First-principles data

[MACE-MPA-0 (machine-learned potential)] orthorhombic Al2NiTi (Cmcm, no. 63): conventional cell volume (Z = 4) = 231.2 Å³, volume per atom = 14.45 Å³
[SevenNet-0 (machine-learned potential)] trigonal Ag2N2Ti (P-3m1, no. 164): cell volume V (Z = 1) = 64.39 Å³
[r²SCAN+U+rVV10] orthorhombic BCuF5 (P212121, no. 19): unit cell volume = 308.6 Å³, number of formula units Z = 4
[DFT (r2SCAN)] Yb2TaN3 (C2/c): volume of the unit cell = 714.2 Å³, number of formula units Z = 8
[MS0] InAl2GaN2Sb2 (Pm): volume of the conventional unit cell = 157.6 Å³, number of formula units Z = 1, volume per atom = 19.70 Å³
[DFT (PBEsol)] hexagonal GeOScTa (P-6m2, no. 187): cell volume V = 113.8 Å³, number of formula units Z = 2
[DFT (PBEsol)] cubic CuMg2Ni (Fm-3m, no. 225): unit cell volume (Z = 4) = 229.0 Å³
[PET-MAD-S 1.6 (machine-learned potential)] rhombohedral AuCu3Pd2Sn6 (R3, no. 146): conventional cell volume (hexagonal axes) = 717.6 Å³, number of formula units Z = 3, volume per atom = 19.93 Å³
[PET-MAD-S 1.6 (machine-learned potential)] trigonal Mg4STe5Zn2 (P3m1, no. 156): unit-cell volume = 289.0 Å³, number of atoms in the cell = 12
[r²SCAN+rVV10] AuZn2Bi (P-3m1): volume of the conventional unit cell = 159.8 Å³, number of atoms in the cell = 8
[EAM (force field)] alpha-zirconium: conventional cell volume = 46.37 Å³, number of atoms in the cell = 2
[MACE-MPA-0 (machine-learned potential)] tetragonal NiRuY2 (P4/mmm, no. 123): unit cell volume = 79.20 Å³, number of atoms in the cell = 4, volume per atom = 19.80 Å³
[rigid-ion Morse (force field)] orthorhombic ordered Zr0.75Ti0.25O2 (C222, no. 21): cell volume V (24 atoms) = 325.3 Å³, volume per atom = 13.56 Å³
[MACE-MPA-0 (machine-learned potential)] trigonal Cd4S2SeTe (P3m1, no. 156): unit cell volume (8 atoms) = 238.8 Å³, volume per atom = 29.85 Å³
[PET-OMat-S (machine-learned potential)] hexagonal titanium dioxide (TiO2) (P63/mmc, no. 194): cell volume (Z = 4) = 297.5 Å³
[DFT (PBEsol)] GdRu2GeC (Cmcm): unit cell volume (20 atoms) = 308.1 Å³
[r²SCAN+rVV10] HfRhBi (F-43m): volume of the unit cell (12 atoms) = 256.4 Å³, volume per atom = 21.37 Å³
[DFT (PBEsol)] MoTc2Si (P4/mmm): unit cell volume = 54.92 Å³, number of formula units Z = 1, volume per atom = 13.73 Å³
[DFT (PBEsol)] hexagonal Au2HgInSn (P-6m2, no. 187): volume of the unit cell = 228.2 Å³, number of atoms in the cell = 10
[DFT (r2SCAN)] rhombohedral AgIn2Sr (R-3m, no. 166): conventional cell volume (hexagonal axes) = 344.4 Å³, number of atoms in the cell = 12
[DFT (PBE)] Pb2TiSnO6 (I4mm): unit-cell volume = 298.1 Å³, number of atoms in the cell = 20, volume per atom = 14.90 Å³
[r²SCAN+rVV10] rhombohedral Al2C3Nb (R3m, no. 160): unit cell volume (hexagonal axes, 72 atoms) = 812.2 Å³
[DFT (r2SCAN)] orthorhombic Ir2O6Ti (Pnnm, no. 58): unit-cell volume = 191.2 Å³, number of formula units Z = 2
[DFT (r2SCAN)] tetragonal As4Pd3Sr2Zn (P-4m2, no. 115): unit cell volume (Z = 1) = 201.3 Å³